First-principles data

ScCuAg (P4/nmm) by r2SCAN meta-GGA => nearest neighbours (Sc–Cu) 2.65 Å, nearest neighbours (Ag–Ag) 2.86 Å
orthorhombic ZnDy2S4 (Pnma), Ni-for-Zn substitution (Ni_{Zn}), at the chemical potential limit most favorable to the defect by r²SCAN with HSE06 band edges => formation energy with Fermi level at valence band top (charge +4) 0.62 eV, formation energy with Fermi level at valence band top (charge +3) 0.25 eV, formation energy with Fermi level at valence band top (charge +2) 0.21 eV, formation energy with Fermi level at valence band top (charge +1) -0.24 eV, formation energy with Fermi level at valence band top (charge 0) 0.34 eV, formation energy with Fermi level at valence band top (charge -1) 2.39 eV
tetragonal NbTaHf (I4mm) by r2SCAN meta-GGA => calculated band gap with spin-orbit coupling 0.00 eV
monoclinic Bi3AsTe6 (Pm) by r²SCAN+rVV10 => density 7.29 g/cm³, energy above competing phases 17 meV/atom, cohesive energy 2.76 eV/atom
trigonal VSnMnO6 (P-31c) by r²SCAN+U+rVV10 (remark: the magnetic order is undecided) => net magnetic moment 0.44 μB per atom
monoclinic Cu2Pt2Ta (C2/m) by r2SCAN meta-GGA => quadrupole coupling size (Cu) 12.9 MHz, highest NQR line (Cu) 7.06 MHz
tetragonal GdKSe4 (P4/nbm) by r²SCAN+rVV10 => band centre from the valence band top (filled shells, Se 4p) -3.11 eV
triclinic GaSnCsF6 (P1), under uniaxial strain of -1.2% in the [001] direction by SG4 => calculated band gap 4.35 eV
rhombohedral Ga8Ni6Si (R-3) by r2SCAN meta-GGA => plasma frequency 5.13 eV, rms Fermi velocity 7.30 ×10⁵ m/s, resistivity times mean free path 14.7 ×10⁻¹⁶ Ω m², lowest plasma frequency 4.20 eV, highest plasma frequency 5.53 eV, resistivity times mean free path along best axis 13.2 ×10⁻¹⁶ Ω m²
monoclinic RbCO2N5 (Cc) by r2SCAN meta-GGA (remark: signs depend on the cell's orientation) => second-harmonic coefficient (d11) 1.93 pm/V, second-harmonic coefficient (d32) -1.71 pm/V, second-harmonic coefficient (d12) -1.25 pm/V, second-harmonic coefficient (d13) -1.22 pm/V, second-harmonic coefficient (d33) -0.73 pm/V, second-harmonic coefficient (d31) 0.37 pm/V
orthorhombic Sb2SeS2 (Pnma), vacancy on the Se sublattice (V_{Se}) by r²SCAN+rVV10 with HSE06 band edges (remark: further charges may be stable; By its imaginary polar vibration the perfect crystal would distort at 0 K, and these numbers are for the undistorted form) => transition level above valence band (+2/0) 0.17 eV, transition level below conduction band (+2/0) 0.57 eV
rocksalt titanium(IV) carbide (Fm-3m), dilute Nb-for-Ti substitution (Nb_{Ti}) by r2SCAN meta-GGA (remark: with a chemical potential of -1.96 eV for the replaced atom) => heat of solution from its element -1.70 eV